SrCeBiAuO6 (Pm) by r2SCAN meta-GGA => unit-cell volume 148.6 Å³, number of atoms in the cell 10
tetragonal calcium scandium niobium oxide (Ca2ScNbO6) (P4/mmm) by rSCAN => cell volume V (Z = 1) 130.3 Å³
orthorhombic MgCN2 (Cmcm) by r²SCAN+rVV10 => unit cell volume (Z = 12) 639.8 Å³, volume per atom 13.33 Å³
monoclinic scandium sulfide (Sc2S3) (C2/m) by PET-OMat-S (machine-learned potential) => unit cell volume 428.7 Å³, number of formula units Z 4
tetragonal Cd2BaPAs (P4mm) by PET-OMat-S+D3(BJ) (machine-learned potential) => conventional cell volume (Z = 1) 147.4 Å³
monoclinic strontium beryllium silicide (SrBeSi5) (P21/c) by r2SCAN meta-GGA => conventional cell volume (Z = 4) 526.1 Å³
Al4Ir2CoNi (C2/m) by SevenNet-0 (machine-learned potential) (remark: doubtful) => cell volume (16 atoms) 207.9 Å³
PbNi2F6 (R32) by r2SCAN meta-GGA => unit cell volume (hexagonal axes) 364.8 Å³, number of atoms in the cell 27